Simulation summary

| Crystal | Symmetry | Theory | Nearest neighbours (Sr–Sr) [Å] | Nearest neighbours (Ba–Sr) [Å] |
|---|---|---|---|---|
| monoclinic Ba₂Sr₅ | C2/c, no. 15 | r2SCAN | 4.27 | 4.35 |